Computed values

crystal	symmetry	functional	remark	result
Ba2Cu2ZrS5	C2/m	HSE06 + SOC	-	undoped Seebeck coefficient at 600 K in the density-of-states scattering model -237 μV K⁻¹; undoped Seebeck coefficient at 900 K in the density-of-states scattering model -244 μV K⁻¹
monoclinic BiS6Sc3	P2_1/m, #11	HSE06 + SOC	-	undoped Seebeck coefficient at 900 K in the density-of-states scattering model 562 μV K⁻¹
monoclinic P3Sr	C2/m, #12	r2SCAN + SOC	The undoped crystal's own electrons and holes change the coefficient by 10 μV/K or more up to 10¹⁸ per cm³ at 600 K and up to 10¹⁹ at 900 K, and the second set's often at heavier doping and lower temperature too. Those values, of which some even have their sign reversed, hang on the gap, and on giving electrons and holes the same relaxation time. r2SCAN usually makes a gap too narrow. HSE06 gives these bands a gap of 0.96 eV	undoped Seebeck coefficient at 300 K in the density-of-states scattering model -805 μV K⁻¹; undoped Seebeck coefficient at 600 K in the density-of-states scattering model -390 μV K⁻¹; undoped Seebeck coefficient at 900 K in the density-of-states scattering model -244 μV K⁻¹
LaAgSnTe3	P21/m	HSE06 + SOC	-	undoped Seebeck coefficient at 600 K in the density-of-states scattering model 739 μV K⁻¹; undoped Seebeck coefficient at 900 K in the density-of-states scattering model 508 μV K⁻¹
cubic BaIrP	P2_13, #198	r2SCAN + SOC	The undoped crystal's own electrons and holes change the coefficient by 10 μV/K or more up to 10²¹ per cm³ at 300 K, up to 10²¹ at 600 K and up to 10²¹ at 900 K, and the second set's often at heavier doping and lower temperature too. Those values, of which some even have their sign reversed, hang on the overlap, and on giving electrons and holes the same relaxation time. r2SCAN can close a real gap. HSE06 gives these bands no gap	undoped Seebeck coefficient at 300 K in the density-of-states scattering model -27 μV K⁻¹; undoped Seebeck coefficient at 600 K in the density-of-states scattering model -36 μV K⁻¹; undoped Seebeck coefficient at 900 K in the density-of-states scattering model -45 μV K⁻¹
CaMg2Bi2	P-3m1	HSE06 + SOC	-	undoped Seebeck coefficient at 300 K in the density-of-states scattering model 302 μV K⁻¹; undoped Seebeck coefficient at 600 K in the density-of-states scattering model 250 μV K⁻¹; undoped Seebeck coefficient at 900 K in the density-of-states scattering model 190 μV K⁻¹
rhombohedral Cu2MgRh4S8	R-3m, #166	r2SCAN + SOC	The undoped crystal's own electrons and holes change the coefficient by 10 μV/K or more up to 10¹⁸ per cm³ at 300 K, up to 10²⁰ at 600 K and up to 10²¹ at 900 K, and the second set's often at heavier doping and lower temperature too. Those values, of which some even have their sign reversed, hang on the gap, and on giving electrons and holes the same relaxation time. r2SCAN usually makes a gap too narrow. HSE06 gives these bands a gap of 0.98 eV	undoped Seebeck coefficient at 300 K in the density-of-states scattering model -588 μV K⁻¹; undoped Seebeck coefficient at 600 K in the density-of-states scattering model -322 μV K⁻¹; undoped Seebeck coefficient at 900 K in the density-of-states scattering model -237 μV K⁻¹
orthorhombic Ge4Ni4Zr3	Immm, #71	HSE06 + SOC	-	undoped Seebeck coefficient at 300 K in the density-of-states scattering model 82 μV K⁻¹; undoped Seebeck coefficient at 600 K in the density-of-states scattering model 80 μV K⁻¹; undoped Seebeck coefficient at 900 K in the density-of-states scattering model 62 μV K⁻¹
triclinic Ge7Si25	P1, #1	r2SCAN + SOC	The undoped crystal's own electrons and holes change the coefficient by 10 μV/K or more up to 10¹⁸ per cm³ at 600 K and up to 10¹⁹ at 900 K, and the second set's often at heavier doping and lower temperature too. Those values hang on the gap, and on giving electrons and holes the same relaxation time. r2SCAN usually makes a gap too narrow. HSE06 gives these bands a gap of 1.03 eV	undoped Seebeck coefficient at 600 K in the density-of-states scattering model 217 μV K⁻¹; undoped Seebeck coefficient at 900 K in the density-of-states scattering model 122 μV K⁻¹
tetragonal ordered Mg0.2Hg0.8Se	I-4m2, #119	HSE06 + SOC	-	undoped Seebeck coefficient at 300 K in the density-of-states scattering model -496 μV K⁻¹; undoped Seebeck coefficient at 600 K in the density-of-states scattering model -228 μV K⁻¹; undoped Seebeck coefficient at 900 K in the density-of-states scattering model -148 μV K⁻¹
Nd2Zn6Ge3	P-62m	r2SCAN + SOC	The undoped crystal's own electrons and holes change the coefficient by 10 μV/K or more up to 10²⁰ per cm³ at 300 K, up to 10²¹ at 600 K and up to 10²¹ at 900 K, and the second set's often at heavier doping and lower temperature too. Those values, of which some even have their sign reversed, hang on the overlap, and on giving electrons and holes the same relaxation time. r2SCAN can close a real gap	undoped Seebeck coefficient at 300 K in the density-of-states scattering model -5 μV K⁻¹; undoped Seebeck coefficient at 600 K in the density-of-states scattering model 3 μV K⁻¹; undoped Seebeck coefficient at 900 K in the density-of-states scattering model 12 μV K⁻¹
cubic BeCd3Te4	P-43m, #215	r2SCAN + SOC	-	undoped Seebeck coefficient at 900 K in the density-of-states scattering model -822 μV K⁻¹